[r2SCAN meta-GGA] hexagonal SrIn2 (space group P63/mmc, No. 194): highest mode slope = 5.6 cm-1/GPa, highest mode Gruneisen parameter = 1.40, least Gruneisen parameter of modes from 50 cm-1 = 0.9, bulk modulus = 38 GPa
[TASK] Mg2IrAl3 (space group P63/mmc): calculated band gap = 0.0 eV